Simulation summary

## PbPaBr6 (R-3)
r2SCAN+rVV10 results
site moments (Pa): 0.97 μB

## Na2HgSiSe4 (I-42m)
HSE results
computed least direct gap: 2.41 eV

## CoMnRhZn (#216)
r2SCAN+SOC results
orbital moments (spins along [1 −1 1], Co): 0.048 μB
orbital moments (spins along [110], Co): 0.051 μB
orbital moments (spins along [110], Rh): 0.004 μB

## FeMn$_{2}$Ni (#119)
GGA-PBEsol results
remark: doubtful
lowest optical phonon at the zone centre (negative if imaginary): 207.7 cm⁻¹

## Au$_{6}$CaLa$_{2}$ (#191)
r²SCAN results
remark: metallic, and in good metals electrons carry most of the heat
bulk over shear modulus: 6.50
longitudinal sound speed: 2.82 km/s
transverse sound speed: 1.01 km/s
mean sound speed: 1.15 km/s
Debye temperature: 118 K
minimum lattice thermal conductivity: 0.32 W/(m K)

## GaK$_{6}$Na$_{3}$P$_{4}$ (#194)
r2SCAN+rVV10 results
energy above hull: 0.0 meV/atom
cohesive energy: 2.39 eV/atom
density: 2.25 g/cm³

## CaNi$_{2}$O$_{4}$ (#141)
HSE results
computed band gap: 1.99 eV

## Mo$_{2}$Nb$_{3}$W$_{2}$ (#166)
r²SCAN results
computed band gap with spin-orbit coupling: 0.00 eV

## Te$_{4}$Ti$_{3}$Zr$_{3}$ (#38), -1% uniaxial strain along [100]
LDA results
energy relative to the unstrained cell: 1.268 meV/atom
uniaxial stress, positive in tension: -1.761 GPa

## GaLa$_{2}$Si (#11)
r²SCAN results
shear modulus: 39.5 GPa
Young's modulus: 97.1 GPa
Poisson ratio: 0.23
density: 5.76 g/cm³
hydrostatic bulk modulus: 60.0 GPa
universal anisotropy index: 0.34

## C11H13CrNO5S (P-1)
r2SCAN+rVV10 results
electrons per atom (filled shells, N 2p): 3.5
band centre from the valence band top (filled shells, N 2p): -6.59 eV
electrons per atom (filled shells, H 1s): 0.6
band centre from the valence band top (filled shells, H 1s): -6.33 eV
electrons per atom (filled shells, Cr 3d): 5.4
band centre from the valence band top (filled shells, Cr 3d): -1.62 eV

## Ba$_{6}$Co$_{25}$S$_{27}$ (#2)
r²SCAN results
nearest neighbours (Co–S): 2.23 Å
nearest neighbours (Ba–S): 3.09 Å